Task: estimate the r²SCAN result for FeRuRh2 (space group P4/mmm).
Answer: field gradient Vzz (Rh) 0.89 ×10²¹ V/m² and field gradient's asymmetry (Rh) 0.00

Q: What does r²SCAN+rVV10 give for Cs2CaAg2(SCN)6·2H2O (space group P21/c)?
A: The field gradient Vzz (Cs) is -3.81 ×10²¹ V/m², the field gradient's asymmetry (Cs) is 0.39, the quadrupole coupling size (Cs) is 0.316 MHz, the highest NQR line (Cs) is 0.067 MHz, the field gradient Vzz (Ag) is -5.17 ×10²¹ V/m² and the field gradient's asymmetry (Ag) is 0.97.

Task: estimate the r²SCAN result for ScPt2Au (space group P4/mmm).
Answer: field gradient Vzz (Sc) -0.91 ×10²¹ V/m², field gradient's asymmetry (Sc) 0.00, quadrupole coupling size (Sc) 4.83 MHz and highest NQR line (Sc) 1.04 MHz

Q: What does r²SCAN give for Y2FePt4Si3 (space group P-4m2)?
A: The field gradient Vzz (Y) is 2.73 ×10²¹ V/m², the field gradient's asymmetry (Y) is 0.72, the field gradient Vzz (Fe) is -1.27 ×10²¹ V/m² and the field gradient's asymmetry (Fe) is 0.00.